Ga1 Te6 Th2 Tl3 [C2/m, #12] was studied in r²SCAN+rVV10, where its Bader volume averaged over Tl sites equals 32.7 Å3, its Bader volume averaged over Ga sites equals 23.2 Å3, its Bader volume averaged over Th sites equals 24.6 Å3 and its Bader volume averaged over Te sites equals 43.2 Å3.
Co1 Cu1 La3 [P-1, #2] was studied in r2SCAN, where its Bader volume averaged over La sites equals 29.0 Å3, its Bader volume averaged over Co sites equals 22.5 Å3 and its Bader volume averaged over Cu sites equals 26.6 Å3.
Within r2SCAN, Al2 B28 Cd1 [P1, #1] is found to have a Bader volume averaged over Cd sites of 14.1 Å3, a Bader volume averaged over Al sites of 4.2 Å3 and a Bader volume averaged over B sites of 8.0 Å3.